{"formula": "InTa2Se2S2", "sg": "Imm2", "xc": "r²SCAN", "shear modulus [GPa]": 27.2, "Young's modulus [GPa]": 68.9, "Poisson ratio": 0.27, "density [g/cm³]": 7.17, "hydrostatic bulk modulus [GPa]": 43.7, "universal anisotropy index": 4.3}
{"formula": "Ag2Al2Se3S", "sg": "C2, #5", "case": "point defect V_Al, at the chemical potential limit most favorable to the defect", "xc": "r²SCAN with HSE06 band edges", "formation energy with Fermi level in mid gap [eV]": 2.15}
{"formula": "ZnVO3", "sg": "C2/c, #15", "xc": "HSE06", "calculated band gap [eV]": 1.88}
{"formula": "Na7Co2O6", "sg": "Cc, #9", "xc": "r²SCAN+U", "shear modulus [GPa]": 21.5, "Young's modulus [GPa]": 56.4, "Poisson ratio": 0.31, "density [g/cm³]": 2.93, "hydrostatic bulk modulus [GPa]": 48.3, "universal anisotropy index": 0.49}
{"formula": "Ca4N2Se", "sg": "Cmcm, #63", "xc": "r²SCAN", "electron effective mass [electron masses]": 0.50}
{"formula": "YMgAlSe4", "sg": "Imma, #74", "case": "point defect Ca_Y, at the chemical potential limit most favorable to the defect", "xc": "r²SCAN+rVV10 with HSE06 band edges", "remark": "further charges may be stable", "formation energy with Fermi level in mid gap [eV]": 0.92}
{"formula": "KPO3NH3 (0 1 0)", "sg": "P21/c, #14", "case": "top layer 3 O, then PH3, from the bulk band edges", "xc": "r²SCAN", "surface ionization energy [eV]": 6.88}
{"formula": "SrAuGa6", "sg": "P4/mmm, #123", "xc": "r²SCAN", "bulk modulus [GPa]": 67}
{"formula": "α-SnS", "sg": "Pnma, #62", "case": "point defect S_Sn, at the chemical potential limit most favorable to the defect", "xc": "r²SCAN+rVV10 with HSE06 band edges", "remark": "further charges may be stable", "formation energy with Fermi level in mid gap [eV]": 2.05}
{"formula": "Al2SiS", "sg": "I-42d, #122", "xc": "r²SCAN + SOC", "undoped carriers of each sign (900 K) [per cm³]": 2.8e+16}
{"formula": "MnNi5Al4", "sg": "P4/mmm, #123", "xc": "r²SCAN", "volume [Å³ per atom]": 11.9}
{"formula": "C8H6Te2", "sg": "P21/c", "xc": "r²SCAN+D3(BJ)", "volume [Å³ per atom]": 13.4}
{"formula": "LiBSe2", "sg": "I-42d, #122", "xc": "MACE-MPA-0 (machine-learned potential)", "bulk modulus [GPa]": 57}
{"formula": "Sr2MgPt4As3", "sg": "P-4m2", "xc": "r²SCAN", "electrons per atom (filled shells, Pt 5d)": 9.1, "band centre from the Fermi level (filled shells, Pt 5d) [eV]": -3.55, "electrons per atom (filled shells, As 4s)": 1.7, "band centre from the Fermi level (filled shells, As 4s) [eV]": -11.88, "electrons per atom (filled shells, As 4p)": 3.9, "band centre from the Fermi level (filled shells, As 4p) [eV]": -4.34}
{"formula": "V2CSe2", "sg": "P-3m1, #164", "xc": "r²SCAN+rVV10", "colour CIELAB (L*)": 74, "colour CIELAB (a*)": -3, "colour CIELAB (b*)": 0.00, "colour CIELAB (C*)": 3}
{"formula": "Ge3SiO8", "sg": "P3221", "case": "F on O's site, site 6c at 0.19 0.55 0.92, in the growth that favours it most", "xc": "r²SCAN with HSE06 band edges", "formation energy with Fermi level at valence band top (charge +1) [eV]": -2.45, "formation energy with Fermi level at valence band top (charge 0) [eV]": 1.93, "formation energy with Fermi level at valence band top (charge -1) [eV]": 5.51}